{"formula": "rock-salt GdN", "xc": "vdW-DF3-opt2", "net moment [μB/formula unit]": 7.0}
{"formula": "MgPt2ZnH", "sg": "P4/mmm", "xc": "DFT-PBE", "net moment per formula unit [μB]": 0.00}
{"formula": "CsB4O6", "sg": "R-3", "xc": "DFT-r2SCAN", "magnetic moment [μB per formula unit]": 0.00}
{"formula": "thallium cadmium manganese fluoride (Tl2CdMnF6)", "sg": "Fm-3m, no. 225", "xc": "r2SCAN+U", "magnetic moment [μB per formula unit]": 0.00}